Simulation summary

Q: What does r²SCAN give for Sc3Hf2NbN6 in C2/m?
A: The number of 3d electrons per scandium atom in filled states is 1.5, the occupied Sc 3d band center relative to the Fermi level is -4.14 eV, the number of 5d electrons per hafnium atom in filled states is 2.2, the occupied Hf 5d band center relative to the Fermi level is -4.83 eV, the number of 4d electrons per niobium atom in filled states is 3.5 and the occupied Nb 4d band center relative to the Fermi level is -3.70 eV.

Q: What does r2SCAN+DMFT at 600 K with a fixed double counting give for monoclinic Ti6CN3 in P2_1/m?
A: The magnetic-ion contribution to the states at the poorer edge of the DMFT gap (0 if there is no gap or a wide band sets it) is 0.00 %.

Q: What does r²SCAN give for CuTa2O6 in P-1 (at 300 K)?
A: The median mean free path (MFP) of heat-conducting phonons is 41 nm, the median phonon group velocity (heat-carrying modes) is 2.6 km s⁻¹ and the median phonon scattering time for heat-carrying modes is 15 ps.

Q: What does r²SCAN give for the (0 0 1) facet of tetragonal Sr2BiGaO6 in I4/m (outermost layer BiGaO4, subsurface Sr2O2, from the bulk band edges)?
A: The surface ionization energy is 6.25 eV.

Q: What does r2SCAN+rVV10 give for Tb16B4Br23 in C2/m?
A: The plasma frequency ω_p is 0.27 eV, the rms electron group velocity at E_F is 0.92 ×10⁵ m/s, the interconnect figure of merit ρλ is 668 ×10⁻¹⁶ Ω m², the plasma frequency along the direction where it is lowest is 0.23 eV, the plasma frequency along the direction where it is highest is 0.30 eV and the ρλ along the most favorable axis is 536 ×10⁻¹⁶ Ω m².

Task: estimate the r2SCAN+rVV10 result for trigonal PbCd2Cl6 in P-31m.
Answer: mean Bader atomic volume of lead 24.5 Å^3, mean Bader atomic volume of cadmium 15.7 Å^3 and mean Bader atomic volume of chlorine 30.8 Å^3

Q: What does r²SCAN give for monoclinic In3Al2P2N2As in Pm?
A: The shortest Al–neighbor distance in the first coordination shell is 1.886 Å and the longest Al–neighbour distance in the first coordination sphere is 2.495 Å.

Task: estimate the r²SCAN result for rhombohedral Ca2Pt3Zn in R-3m.
Answer: temperature coefficient of resistivity at room temperature 0.35 % per K, 77 K resistivity 2.8 μΩ·cm, resistivity of a 8 nm nanowire along the most favorable of the three axes at room temperature 27 μΩ·cm, current-weighted average electron MFP ⟨ℓ⟩ at room temperature 14 nm, Drude scattering time τ at room temperature 21 fs and Wiedemann–Franz estimate of κ_e at room temperature 49 W/mK

Task: estimate the r²SCAN result for MgTiGa2B3 in R-3m.
Answer: formation energy -0.48 eV per atom

Q: What does r²SCAN give for tetragonal PtSnO4 in I4_1md?
A: The energy spacing of the two uppermost valence bands is 0.08 eV.

Q: What does PBEsol give for Cu3NbSeTe3 in R3m?
A: The m_e* is 0.96 m_0.

Q: What does Eliashberg theory (on r2SCAN's linear response, with PBEsol's spin-orbit correction) give for tetragonal ThIr2Ge2 in P4/nmm?
A: The r2SCAN electronic specific heat coefficient γ, including any spin-orbit correction is 9.12 mJ/(mol K²), the superconducting transition temperature from anisotropic Eliashberg theory in r2SCAN, including any correction for spin-orbit coupling is 2.7 K, the electron-phonon coupling constant is 0.65, the isotropic Eliashberg T_c is 2.4 K, the spread of the SC gap Δ(k) over the FS (r2SCAN, incl. any SOC correction) is 36 % and the clean-limit λ_L (r2SCAN, SOC-corrected where applicable) is 81 nm.

Q: What does r²SCAN give for magnesium incorporated on the zinc sublattice (Mg_Zn) (site 1 of 6) in triclinic AgZn3InS5 in P1 (substitution level 1/12)?
A: The energy of substitution is -1.32 eV.

Q: What does r2SCAN+U give for monoclinic Ba2CaCuNi2F14 in Cc?
A: The E above hull is 5 meV per atom and the crystallographic density D_x is 4.83 g/cm3.

Task: estimate the r²SCAN result for orthorhombic CaMnO3 in Pnma.
Answer: attenuation length at a wavelength of 30.4 nm from time-dependent DFT 11.8 nm, attenuation length at a wavelength of 58.4 nm from time-dependent DFT 6.2 nm, reflectance at a wavelength of 30.4 nm from time-dependent density functional theory 2.67 % and reflectance at a wavelength of 58.4 nm from time-dependent density functional theory 11.4 %

Q: What does HSE06 give for tetragonal Ba5In in P4/mmm (biaxially strained by -2.4% in the (100) plane)?
A: The calculated VBM–CBM gap is 0.00 eV.

Task: estimate the r²SCAN result for Mg2ZnAl3 in R-3m.
Answer: volume 17.9 A^3/atom

Q: What does r²SCAN give for fergusonite DyNbO4?
A: The volume is 12.4 A^3/atom.

Q: What does r²SCAN give for antimony incorporated on the aluminum sublattice (Sb_Al) in B2 IrAl (substitution level 1/16)?
A: The energy of substitution is 4.90 eV.

Task: estimate the r2SCAN+rVV10 result for the 151Eu Mössbauer spectrum of EuBrCl2 in Pm.
Answer: average isomer shift relative to EuF3 -3.3 mm/s

Q: What does r2SCAN+rVV10 with HSE06 band edges give for F on Se's site in SnSiSe3 in P21/c (site 4e at 0.51 0.72 0.81)?
A: The (+/−) transition level above the valence band is 1.05 eV and the (+/−) transition level below the conduction band is 1.16 eV.

Q: What does HSE06 give for tetragonal HfSi3C4 in P-4m2 (with the lattice vectors of TiSi3C4)?
A: The calculated smallest valence-to-conduction band gap at the same k-point is 1.680 eV.

Q: What does r²SCAN give for monoclinic AgMg2WO6 in P2_1/c?
A: The b-axis hole effective mass is 2.8 m_0, the hole mass 15° off the a-axis is 17 m_0 and the hole effective mass at 15 degrees from the direction perpendicular to the ab plane is 26 m_0.

Task: estimate the r2SCAN with HSE06 band edges result for trigonal SrMg2S3 in P-3m1.
Answer: p-type pinning energy E_pin(p) − E_VBM 0.20 eV and n-type doping limit (E_CBM − E_F) 0.42 eV